Computed values

Formula & Space group & Case & Theory & ΔE_ads of O* (MLFF energy, MLFF-optimised geometry) [eV] & CO adsorption energy from relaxation with a machine-learned potential [eV] & ΔE_O* − ΔE_CO* (ML potential, structure optimized with the same potential) [eV] \\
\hline
diplatinum silicide (Pt2Si) & No. 139 & (101) surface & PET-MAD, on a structure that it relaxed and DFT didn't & 0.60 & -1.53 & 2.13 \\